First-principles data

* SI2O6 (iodosyl sulfate) (No. 15), substitutional C on the O site, 8f lattice site located at 0.02, 0.36, 0.15: HSE06 hybrid DFT (remark: further charges may be stable) transition level above valence band (0/-1) 1.44 eV, transition level below conduction band (0/-1) 1.64 eV, transition level above valence band (-1/-2) 2.03 eV, transition level below conduction band (-1/-2) 1.05 eV
* MgAg3Sn (No. 63): r2SCAN meta-GGA states at Fermi level with spin-orbit coupling 0.27 per eV per atom